Q: What does r²SCAN give for the lanthanum iridium silicide LaIrSi2 (R-3m, no. 166)?
A: The reflectance at 450 nm is 38 %, the reflectance at 550 nm is 39 %, the reflectance at 633 nm is 42 % and the reflectance at 650 nm is 43 %.